Simulation summary

[r2SCAN+U] FeTiO₃ (P-1): max. atomic moment = 3.42 μB, magnetization = 0.00 T, energy advantage of parallel spin alignment over the best alternative arrangement = -3 meV per magnetic atom [measured: FeTiO3 (ilmenite, R-3): ordered moment = 4 μB (for Fe)]
[r2SCAN] Ir₂FeAl (Fm-3m): max. atomic moment = 3.42 μB, magnetization = 0.98 T, absolute spin polarisation at the Fermi level = 72 %, energy advantage of parallel spin alignment over the best alternative arrangement = 91.1 meV per magnetic atom
[r2SCAN] HfFeCu2 (Fm-3m): max. atomic moment = 2.91 μB, magnetization = 0.51 T, absolute spin polarisation at the Fermi level = 13 %, energy advantage of parallel spin alignment over the best alternative arrangement = 35 meV per magnetic atom
[r2SCAN] Ni₂FeS₃ (Pnma): max. atomic moment = 3.18 μB, magnetization = 0.00 T, absolute spin polarisation at the Fermi level = 0.00 %, energy advantage of parallel spin alignment over the best alternative arrangement = -72 meV per magnetic atom